Calculated properties

| compound | symmetry | functional | remark | result |
|---|---|---|---|---|
| GaAl3P2As2 | Cmm2, no. 35 | BEEF-vdW | - | volume of the unit cell (16 atoms) 356.5 Å³; volume per atom 22.28 Å³ |
| BaSnS2 | P21/c | PET-OMat-S (machine-learned potential) | - | cell volume 496.1 Å³; number of formula units Z 4 |
| Tb(SO4)F·H2O | P2_1/c, no. 14 | r²SCAN | - | unit-cell volume (Z = 4) 420.8 Å³ |
| chromium(II) sulfide | C2/c, no. 15 | PBE+D3 | D3 may have made this false | cell volume V 127.2 Å³; number of formula units Z 4 |
| BaInSn | P6_3/mmc, no. 194 | r²SCAN | - | cell volume (12 atoms) 419.9 Å³ |
| SrNiO2 | Cmcm, no. 63 | r2SCAN+U | - | unit cell volume (Z = 4) 221.1 Å³ |
| MgHfPd2Zn | C2/m, no. 12 | r²SCAN | - | unit cell volume 332.2 Å³; number of formula units Z 4 |
| Mn3O8 | R-3m, no. 166 | r2SCAN+U | - | cell volume (hexagonal axes, Z = 3) 364.0 Å³; volume per atom 11.03 Å³ |
| CaF2-type cobalt disilicide | - | SCAN | - | unit-cell volume 148.9 Å³; number of atoms in the cell 12 |
| WFe2B4 | Immm, no. 71 | r²SCAN | - | unit cell volume 117.0 Å³; number of formula units Z 2 |
| Zn3Mo2N4 | P-3m1, no. 164 | r²SCAN | - | volume of the unit cell 99.00 Å³; number of atoms in the cell 9; volume per atom 11.00 Å³ |
| CdHg3Se2STe | Cm, no. 8 | HSE06 | - | volume of the unit cell 478.4 Å³; number of atoms in the cell 16 |
| Hf6SiAs2 | P3, no. 143 | PBEsol | - | conventional cell volume 333.9 Å³; number of atoms in the cell 18 |
| Ta2WC3 | I4/mmm | r²SCAN | - | unit-cell volume 130.4 Å³; number of atoms in the cell 12 |
| Mg2B | P-3m1, no. 164 | LDA | - | conventional cell volume (6 atoms) 90.92 Å³ |
| α-cesium antimony chloride | P321, no. 150 | PET-OMAD-S (machine-learned potential) | - | conventional cell volume 456.7 Å³; number of formula units Z 1 |
| BaGe3O4 | P-62c, no. 190 | r²SCAN | - | unit cell volume 271.7 Å³; number of formula units Z 2 |
| Sn2N2BrI | Pmm2, no. 25 | PET-OMAD-S+D3(BJ) (machine-learned potential) | - | cell volume 128.4 Å³; number of formula units Z 1 |
| TaPt | Cmcm, no. 63 | PET-OMat-S (machine-learned potential) | - | volume of the conventional unit cell 134.7 Å³; number of formula units Z 4 |
| InGa3N2Sb2 | R3m, no. 160 | PET-MAD-S 1.6 (machine-learned potential) | - | cell volume (hexagonal axes) 491.5 Å³; number of formula units Z 3 |
| NbMo2O6 | Pc, no. 7 | r2SCAN+U | - | volume of the unit cell (Z = 2) 213.5 Å³ |
| BaPbIn4O8 | Pm | PBEsol | - | unit cell volume (Z = 1) 260.4 Å³; volume per atom 18.60 Å³ |
| CuRu2S2Cl | I4/mmm, no. 139 | r²SCAN | - | conventional cell volume 208.9 Å³; number of formula units Z 2; volume per atom 17.41 Å³ |
| MnFe3Co3Rh | P4/mbm, no. 127 | r²SCAN | - | unit cell volume (Z = 4) 387.2 Å³; volume per atom 12.10 Å³ |
| Ti2SiO6 | C2 | MACE-MPA-0 (machine-learned potential) | - | volume of the conventional unit cell (Z = 2) 311.4 Å³ |
| AlGa3O6 | Cm | PBEsol | - | cell volume 204.7 Å³; number of formula units Z 2 |
| Chevrel-phase Mo6AgSe8 | - | r²SCAN | - | conventional cell volume (hexagonal axes, 45 atoms) 944.9 Å³ |
| SiPb | P63mc | PBE | - | conventional cell volume (4 atoms) 123.8 Å³; volume per atom 30.95 Å³ |
| Rb2NiCl5 | I4mm, no. 107 | r2SCAN+rVV10 | - | unit cell volume (16 atoms) 452.5 Å³ |
| magnesium nitride | P6_3/mmc, no. 194 | SCAN+rVV10 | - | unit cell volume 123.5 Å³; number of formula units Z 2 |
| MoB3 | R-3m | PET-OMat-S (machine-learned potential) | - | unit cell volume (hexagonal axes) 221.1 Å³; number of formula units Z 6 |
| CrZr2AsSe4 | C2/m, no. 12 | r2SCAN+rVV10 | - | volume of the unit cell 730.6 Å³; number of formula units Z 4 |